Calculated properties

When C12H14N4O3 (P-1) is calculated with r2SCAN+rVV10 shifted to the HSE06 gap, the static refractive index n(0) is 1.70, the high-frequency dielectric constant is 2.90, the index of refraction at 589 nm is 1.74, the zero-frequency electronic birefringence Δn(0) is 0.294, the birefringence at a wavelength of 589 nm is 0.333 and the reciprocal dispersive power is 28.
We ran GGA-PBEsol on Al1 N2 Sc1 (R3m) (uniaxially strained by +1% along [0001]) and found that its cell volume per atom is 12.4 Å^3/atom.
We ran HSE on BaV2O2F8 (P-1) and found that its cell volume per atom is 24.1 Å^3/atom.
When Ba2 Fe1 Mg1 O6 (Fm-3m) is calculated with r2SCAN+U, the interband part of Im ε(ω) at a photon energy of 0.5 eV is 7.1, the interband part of Im ε(ω) at a photon energy of 0.75 eV is 3.0, the interband part of Im ε(ω) at a photon energy of 1 eV is 0.88, the interband part of Im ε(ω) at a photon energy of 1.25 eV is 1.4, the interband part of Im ε(ω) at a photon energy of 1.5 eV is 0.20 and the interband part of Im ε(ω) at a photon energy of 2 eV is 3.6.
We ran r2SCAN+U on InVSbO6 (C2/c) and found that its elastic constant C46 is 4.6 GPa.
When Cs1 I6 Pu1 Sn1 (P312) is calculated with r2SCAN+rVV10, the ΔE_hull is 43 meV per atom, the cohesive energy per atom is 3.03 eV atom⁻¹, the calculated density is 4.64 g/cm3 and the DFT+SOC formation energy is -1.151 eV atom⁻¹.
When As1 Mg1 S3 (C2/m) is calculated with r2SCAN+rVV10, the S rms displacement from equilibrium along a, ⟨u_a²⟩^(1/2), at 298 K is 0.100 Å, the rms vibrational amplitude of S in the b direction at 298 K is 0.102 Å and the root-mean-square displacement of sulfur along the c axis at 298 K is 0.122 Å.
When F6 K1 Rb1 U1 (P-31c) is calculated with r2SCAN+U, the average atomic basin volume of rubidium from Bader analysis is 27.7 Å³, the average atomic basin volume of potassium from Bader analysis is 20.2 Å³, the average atomic basin volume of uranium from Bader analysis is 17.9 Å³ and the average atomic basin volume of fluorine from Bader analysis is 19.3 Å³.
When Hf1 S2 Se4 Zr2 (P3m1) is calculated with rVV10, the electron band mass is 0.53 m_0.
We ran HSE06+SOC on p-type conduction in Sb4 Se3 (R-3m) and found that its Seebeck coefficient α for a doping density of 1e+18/cm³ at 300 K is 78 μV/K, its Seebeck coefficient α for a doping density of 1e+19/cm³ at 300 K is 147 μV/K and its Seebeck coefficient α for a doping density of 1e+20/cm³ at 300 K is 68 μV/K.
When the point defect As_i in As2 Ba1 Sr2 (P-3m1) is calculated with HSE (remark: further charges may be stable), the transition level ε(−1/−3) measured from the VBM is 1.64 eV and the transition level ε(−1/−3) measured down from the CBM is 0.38 eV.
When C4HN7O3 (P21/c) is calculated with r2SCAN+rVV10, the calculated smallest direct band-gap energy Eg,dir is 2.52 eV.